First-principles data

Formula & Symmetry & Functional & Remark & Result \\
\hline
As2 Ba1 Mn1 O1 Ti1 & No. 47 & HISS & doubtful & unit cell volume (6 atoms) 119.8 Å³ \\
cubic BaTiO$_3$ & No. 221 & WC & - & unit cell volume (Z = 1) 63.16 Å³ \\
Ba3 In1 O1 & No. 221 & LDA & - & cell volume V (5 atoms) 155.1 Å³ \\
Si2 Sn3 & No. 166 & PET-OMat-S (machine-learned potential) & - & unit-cell volume (hexagonal axes) 887.7 Å³; number of formula units Z 6 \\